First-principles data

| compound | symmetry | case | theory | remark | result |
|---|---|---|---|---|---|
| BaCeN₂ | P6₃/mmc | - | r²SCAN | - | highest LO frequency of the IR-active modes 469 cm^-1 |
| ordered BeGeAs₁.₅P₀.₅ | C2 | Ni atom occupying a Ge lattice site | r²SCAN with HSE06 band edges | - | acceptor level (0/−) above E_v 0.43 eV; acceptor level (0/−) below E_c 0.90 eV; double acceptor level (−/2−) above E_v 1.06 eV; double acceptor level (−/2−) below E_c 0.27 eV |
| CuBSeS | Cc | neutral Cu vacancy, in the copper-rich limit | r²SCAN | - | energy of formation 0.04 eV |
| CaScNi₂Al₄ | Amm2 | - | r²SCAN | - | real part of the dielectric function at 633 nm 0.13; ε″(633 nm) 19 |
| chalcopyrite BeSiAs₂ | - | - | r²SCAN | - | ab-plane hole mass 0.35 m0; hole effective mass along c 0.36 m0 |
| MgIrAl₂ | Fm-3m | - | r²SCAN+rVV10 | - | mass per unit volume 7.71 g/cm³; ΔE vs. competing phases 113 meV per atom; crystal binding energy relative to isolated atoms 4.77 eV atom⁻¹; density of states at the Fermi level 0.25 per eV per atom |
| Y₂PtSi₃ | P6/mmm | - | r²SCAN | - | bare Drude plasma energy 3.37 eV; minimum unscreened ħω_p over polarizations 3.24 eV; lowest plasmon energy 15.54 eV; solar energy absorption of an opaque layer 51 %; visible transmittance T_vis at a film thickness of 10 nm 22 %; width of the energy range where the principal components of Re ε differ in sign 0.00 eV |
| 4H-SiC | - | complex formed by a B atom occupying a C lattice site and a Si vacancy | HSE06 | B_C–v_Si(-1) can rearrange into a lower defect; B_C–v_Si can rearrange into a lower defect; v_Si can rearrange into a lower defect | pair binding energy for Fermi energy at mid-gap (positive if bound) 1.16 eV |
| Ce₃O₄Br | Cmcm | - | r²SCAN+U | - | V/N 20.2 Å^3/atom |
| ordered InGaSn₀.₅Ge₀.₅Se₃ | Amm2 | under biaxial strain of +0.75% in the (001) plane | PBEsol | - | V/N 23.2 Å^3/atom |
| Mg(HF)₂(AsF₆)₂ | P-1 | - | r²SCAN+rVV10 shifted to the HSE06 gap | - | refractive index for 589 nm light polarised at an angle of 28° to the a-axis 1.39; n (λ = 589 nm, E at 17° to c) 1.39; refractive index at 589 nm in a direction 33° from the b axis 1.42 |
| CdVBr₄ | C2/m | - | r²SCAN+U+rVV10 | - | effective mass of holes in the b direction 7.1 m0; hole effective mass at 16° from the c* axis 18 m0 |
| Na₃BP₂ | P2₁/c | S atom occupying a P lattice site, Wyckoff 4e, x = 0.0, y = 0.72, z = 0.36 | r²SCAN with HSE06 band edges | - | ZPL position for hole capture by a center of charge 0 1.45 eV; Franck–Condon shift for hole capture at charge 0 1.14 eV; mean phonon energy E_ph for capture of a hole by the 0 charge state 48 meV; S (Huang–Rhys, lower bound) for h⁺ capture at q = 0 23.7; classical activation barrier to radiationless hole capture at a centre of charge 0 0.02 eV |
| a-Hf–La–Al–O–N (19.4 at.% Hf, 13.2 at.% La, 6.2 at.% Al, 48.4 at.% O and 12.9 at.% N) | - | - | r²SCAN | a learned potential made the glass | low-frequency dielectric constant 21.529 |
| Ba₃SSe₂ | P-3m1 | under biaxial strain of -1% in the (11-20) plane | MACE-MPA-0 (machine-learned potential) | - | strain energy 1.843 meV per atom; ⟨σ_∥⟩ (tension positive) -0.830 GPa |
| CuInHfS₄ | Imma | at 300 kelvin | r²SCAN | - | frequency at 50% cumulative lattice thermal conductivity 31 cm^-1; frequency at 90% cumulative lattice thermal conductivity 90 cm^-1 |